DFT results

When Nd₂ThPN₅ (I4/mcm) is calculated with DFT-r2SCAN, the CBM effective mass is 0.94 mₑ.

We ran DFT-PBEsol on Mg₄BiSe₂Cl (I4/mmm) and found that its CBM effective mass is 0.28 mₑ.

We ran DFT-r2SCAN on Cs₂Li₂CdF₆ (C2/m) and found that its CBM effective mass is 0.59 mₑ.

We ran DFT-r2SCAN on AuGaSiSe₄ (I4̄) and found that its CBM effective mass is 0.17 mₑ.

We ran DFT-r2SCAN on Ca₂BiNbO₆ (C2/m) (-3% [010] uniaxial strain, lateral dimensions fixed) (remark: doubtful) and found that its CBM effective mass is 0.54 mₑ.

We ran r²SCAN+D3(BJ) on cubic double perovskite Sr₂WCdO₆ and found that its CBM effective mass is 2.14 mₑ.

We ran DFT-PBEsol on YRhTe (F4̄3m) and found that its CBM effective mass is 0.12 mₑ.

When CaIrF₆ (Fm3̄m) is calculated with DFT-r2SCAN, the CBM effective mass is 4.80 mₑ.